We ran r2SCAN on Ca8Bi3AsO2 (space group Amm2) and found that its energy of formation is -1.79 eV per atom.
We ran SevenNet-0+D3(BJ) (machine-learned potential) on elpasolite Cs2NaLuF6 and found that its energy of formation is -3.42 eV per atom.
When SrMgAg4In2 (space group R-3m) is calculated with r2SCAN, the energy of formation is -0.21 eV per atom.
We ran r2SCAN+rVV10 on RbPdAsS4 (space group I4/mcm) and found that its energy of formation is -0.57 eV per atom.